First-principles data

compound & functional & result \\
\hline
1L-MgAl2Se4/1L-WS2 & r2SCAN+rVV10 & binding energy Eb 14.36 meV/Å²; interlayer spacing 3.602 angstrom; interface dipole barrier -0.074 eV \\
1L-ScOBr/1L-PtSe2 & r2SCAN+rVV10 & binding energy Eb 10.8 meV/Å²; interlayer spacing 3.50 angstrom; interface dipole barrier -0.0866 eV \\
1L-WSSe/1L-ZrSSe & r2SCAN+rVV10 & binding energy Eb 15.9 meV/Å²; interlayer spacing 3.51 angstrom; interface dipole barrier -0.111 eV \\
1L-Bi2Te2Se/1L-ZrS3 & r2SCAN+rVV10 & binding energy Eb 14.99 meV/Å²; interlayer spacing 3.511 angstrom \\
1L-HfS3/1L-SnS & r2SCAN+rVV10 & binding energy Eb 16.90 meV/Å²; interlayer spacing 3.418 angstrom; interface dipole barrier 0.047 eV \\
1L-MgPSe3/1L-BiTeBr & r2SCAN+rVV10 & binding energy Eb 10.32 meV/Å²; interlayer spacing 3.546 angstrom \\
1L-In2Se3-tet/1L-PbBi2Te4 & r2SCAN+rVV10 & binding energy Eb 12.58 meV/Å²; interlayer spacing 3.584 angstrom \\
1L-MoTeS/1L-MoS2 & r2SCAN+rVV10 & binding energy Eb 17.71 meV/Å²; interlayer spacing 3.362 angstrom; interface dipole barrier 0.03 eV \\
1L-CdPSe3/1L-Bi2Te3 & r2SCAN+rVV10 & binding energy Eb 12.9 meV/Å²; interlayer spacing 3.60 angstrom; interface dipole barrier -0.0510 eV \\
BiITe on In2Se3-oct & r2SCAN+rVV10 & binding energy Eb 12.36 meV/Å²; interlayer spacing 3.54 angstrom; interface dipole barrier -0.154 eV \\
1L-ZrNI/1L-WSi2N4 & r2SCAN+rVV10 & binding energy Eb 17.9 meV/Å²; interlayer spacing 3.50 angstrom; interface dipole barrier 0.0760 eV \\
1L-W0.75Mo0.25Se2/1L-PtSe2 & r2SCAN+rVV10 & binding energy Eb 15.9 meV/Å²; interlayer spacing 3.49 angstrom; interface dipole barrier -0.0637 eV \\